Computed values

Crystal, Symmetry, System, Theory, Remark, Result
HfZr2MoC2N2, Cm, superlattice with 1/1 periodicity, DFT-r2SCAN, -, density 8.545 g/cm3; mean NN distance 2.241 Å; lattice constant a 12.47 Å; length of lattice vector b 3.191 Å; c lattice constant 5.542 Å; angle between the a and c axes of the conventional cell 116.2 °
Sr2Pd2GeP, P-6m2, compare: mixture, DFT (LDA), -, DFT-LDA atomic volume 21.92 Å³ per atom; E_f (LDA) -0.888 eV per atom
ScAlN2, R3m, "+1% uniaxial strain along [1-100], other dimensions held", DFT-PBE, doubtful, conduction-band effective mass 1.75 m₀
O3-NaScO2, R-3m, (0001) plane strained biaxially by +2%, DFT-PBE, -, calculated energy gap 4.13 eV
TaB2C, Pmma, -, DFT-r2SCAN, -, formation energy -0.02 eV per atom
Ac3GaN, Pm-3m, -, r2SCAN+rVV10, -, atomic volume 29.2 Å³ per atom
PbBi, P-6m2, -, DFT-r2SCAN, -, formation energy 0.09 eV per atom
monoclinic ReO2, P21/c, -, DFT-r2SCAN, -, magnetic moment per atom 0.00 μ_B/atom